r2SCAN+rVV10 shifted to the HSE06 gap run on PuHCl2 (R3m, rhombohedral) finished: n_⊥c (λ = 589 nm) = 2.09, refractive index for 589 nm light polarised parallel to the c-axis = 1.88
r2SCAN+rVV10 with HSE06 band edges run on tetragonal copper indium sulfide (101) with a tetragonal barium titanate (110) overlayer, lattice match 2 finished: hole barrier from BaTiO3 into CuInS2 = -2.45 eV, electron barrier from CuInS2 into BaTiO3 = -0.354 eV